CrV(PO4)2 [P1] by r2SCAN+U => elastic stiffness C44 64.4 GPa, elastic stiffness C55 61.0 GPa, elastic stiffness C66 61.9 GPa, elastic stiffness C14 -9.0 GPa, elastic stiffness C15 -14.0 GPa, elastic stiffness C16 -8.1 GPa